Computed values

1. tetragonal GaPtMg<sub>6</sub> [I4/mmm, #139]: DFT-r2SCAN volume 19 Å³ per atom
2. Cd2NpMoO8 [Cmmm]: r2SCAN+U field gradient Vzz (Cd) 3.24 ×10²¹ V/m², field gradient's asymmetry (Cd) 0.80, field gradient Vzz (Mo) -20.9 ×10²¹ V/m², field gradient's asymmetry (Mo) 0.36, quadrupole coupling size (Mo) 11.1 MHz, highest NQR line (Mo) 3.25 MHz